Computed values

* MgCd3Ti4N8 (space group P1): SCAN (remark: doubtful: it includes the strain energy of another functional's geometry) energy of mixing from CdTiN2 and MgTiN2 in the Pna21 structure 15.23 meV/atom